Computed values

Measurements on Zn2SiO4 (willemite, R-3) find a density of 4 g/cm³. At the r2SCAN meta-GGA level, zinc orthosilicate phase II shows a density of 4.66 g cm⁻³, an energy relative to competing phases of 15 meV/atom and an atomisation energy per atom of 4.93 eV/atom.

According to r2SCAN meta-GGA, Ga₇Sn₈MoF₄₀ (P-1) has a density of 4.82 g cm⁻³, an energy relative to competing phases of 6 meV/atom and an atomisation energy per atom of 4.21 eV/atom.

At the r2SCAN+rVV10 level, Lu3Pd7Au2 (P4/mmm) shows a density of 13.80 g cm⁻³, an energy relative to competing phases of 2 meV/atom, an atomisation energy per atom of 5.33 eV/atom and a N(EF) of 0.13 per eV per atom.

According to r2SCAN+rVV10, Y₃FeTe (P2₁/m) has a density of 5.69 g cm⁻³.

At the r2SCAN meta-GGA level, Y₂ZnAl₃ (R-3m) shows a density of 4.53 g cm⁻³, an energy relative to competing phases of 15 meV/atom, an atomisation energy per atom of 3.96 eV/atom and a N(EF) of 0.61 per eV per atom.

According to r2SCAN meta-GGA, MoRe₇Al₄ (P2/m) has a density of 14.54 g cm⁻³, an energy relative to competing phases of 14 meV/atom, an atomisation energy per atom of 6.36 eV/atom and a N(EF) of 0.43 per eV per atom.

At the r2SCAN meta-GGA level, Ba2AgCd2V3O12 (I41/acd) shows a density of 5.35 g cm⁻³, an energy relative to competing phases of 32 meV/atom and an atomisation energy per atom of 5.25 eV/atom.

According to r2SCAN meta-GGA, Ca₂Mg₂OF₆ (Fd-3m) has a density of 3.18 g cm⁻³, an energy relative to competing phases of 65 meV/atom and an atomisation energy per atom of 5.26 eV/atom.